Calculated properties

Calculations on monoclinic Zn2TiO4 in Cc, No. 9 with DFT-r2SCAN yield a unit cell volume (56 atoms) of 603.7 Å³.
Calculations on monoclinic Mg2PbSeS2 in C2/m, No. 12 with DFT-PBEsol yield a unit cell volume of 504.7 Å³ and a number of atoms in the cell of 24.
Calculations on rhombohedral LaYZnGaGeAsO2 in R3m, No. 160 with DFT-r2SCAN yield a volume of the conventional unit cell (hexagonal axes, 24 atoms) of 449.0 Å³ and a volume per atom of 18.71 Å³.
Calculations on tetragonal Ag4Cu5 in I4/mmm, No. 139 with DFT-r2SCAN yield a unit-cell volume (18 atoms) of 253.7 Å³.
Calculations on trigonal Al5InN6 in P31m, No. 157 with DFT-r2SCAN yield a unit cell volume of 133.7 Å³ and a number of formula units Z of 1.
With DFT-r2SCAN, we obtain for trigonal TcAg2Zn in P-3m1, No. 164 a cell volume (Z = 20) of 1250 Å³.
With DFT-r2SCAN, we obtain for tetragonal SrTiN2 in P4/nmm, No. 129 a unit cell volume of 116.0 Å³ and a number of atoms in the cell of 8.
With PET-MAD-S 1.6 (machine-learned potential), we obtain for monoclinic Pt8GeSi7 in Pm, No. 6 a unit-cell volume of 245.0 Å³ and a number of formula units Z of 1.